DFT results

Ni2Y2O7 in Fd-3m, No. 227 by HSE06 -> calculated bandgap 1.82 eV
antifluorite potassium hexabromorhenate in Fm-3m, No. 225 by r2SCAN+rVV10 -> T_MFA 42 K, Curie-Weiss temperature θ_CW -125 K, magnon energy bandwidth 14 meV, maximum spin-wave velocity 11 km s⁻¹ [measured: Curie-Weiss temperature = -80 K]
MgAg(111)/LaOF(101) by r2SCAN+rVV10 -> minimum atom–atom distance between film and substrate 1.99 Å, interface dipole barrier 0.811 eV
platinum diarsenide in Pa-3, No. 205, free holes by HSE06 + spin-orbit coupling -> maximum power factor divided by relaxation time at 300 K 26 ×10¹⁰ W/(m K² s), maximum power factor divided by relaxation time at 600 K 76 ×10¹⁰ W/(m K² s), maximum power factor divided by relaxation time at 900 K 130 ×10¹⁰ W/(m K² s)